First-principles data

We ran GGA-PBEsol on ordered Zr0.5Ti0.5N in P-6m2 and found that its resistivity times mean free path, ρλ (in the basal plane) is 22.75 10⁻¹⁶ Ω m² and its resistivity times mean free path, ρλ (along c) is 8.023 10⁻¹⁶ Ω m².

When ordered Sc0.5Al0.5N in P4/mmm (+1.2% [110] uniaxial strain) is calculated with GGA-PBEsol, the volume is 10.0 Å³/atom.

We ran PET-OMat-S (machine-learned potential) on NaN3 in R-3m (started as R-3m) and found that its volume is 15.2 Å³/atom.

We ran revPBE on a 2D form of C (+2% in-plane uniaxial strain perpendicular to the shortest lattice vector, other dimensions fixed) and found that its calculated band gap is 0.00 eV.